Crystal  Space group  Method  Result
AuBi$_2$FS$_3$  P2$_1$/m  r2SCAN  unit cell volume (Z = 2) 315.4 Å³
Sb3AlN3P  P3m1  PBE0  cell volume 149.8 Å³; number of atoms in the cell 8; volume per atom 18.72 Å³
wurtzite AsIn  P6$_3$mc  PBEsol  volume of the conventional unit cell 113.0 Å³; number of formula units Z 2
MoO$_4$Pb  Pmn2$_1$  r2SCAN  conventional cell volume 198.2 Å³; number of atoms in the cell 12
BO$_3$Tl  R-3c  PBEsol  unit cell volume (hexagonal axes, Z = 6) 345.9 Å³; volume per atom 11.53 Å³
Cd$_3$STe$_2$  P3m1  r2SCAN+rVV10  cell volume 187.4 Å³; number of formula units Z 1
Cu$_2$LaSi  R-3m  PW91  conventional cell volume (hexagonal axes, Z = 3) 225.9 Å³
AlF$_5$Fe  Immm  PBEsol  volume of the unit cell 166.5 Å³; number of formula units Z 2
AgCd$_2$GaTe$_4$  I-42m  r2SCAN+rVV10  unit cell volume 517.4 Å³; number of formula units Z 2
CS$_2$  P4$_2$/mnm  LDA  unit cell volume (Z = 2) 136.6 Å³
TiVMoTe6  Cm  r2SCAN+rVV10  volume of the conventional unit cell 468.8 Å³; number of formula units Z 2; volume per atom 26.05 Å³
Ga$_4$HgSSb$_4$  R3m  r2SCAN  unit-cell volume (hexagonal axes, 30 atoms) 849.7 Å³
B$_7$Ca$_9$F$_2$Li$_5$O$_{21}$  P1  r2SCAN  unit cell volume (44 atoms) 508.6 Å³
K2GdAlTe4  I-42m  r2SCAN  cell volume 559.2 Å³; number of atoms in the cell 16
C$_{10}$H$_{10}$ClCrNO$_3$  P-1  r2SCAN+rVV10  cell volume V (52 atoms) 549.1 Å³
Al5P2AsSb2  I-4m2  PBEsol  cell volume (20 atoms) 482.9 Å³